DFT results

Formula	Symmetry	System	Functional	ρph(300 K) [μΩ·cm]	Electron mean free path λ at 300 K (r2SCAN, with any SOC correction) [nm]
MgScB4	Pmmm	spin-orbit: if heavy	phonons alone in r2SCAN, at 300 K	9.95	17.5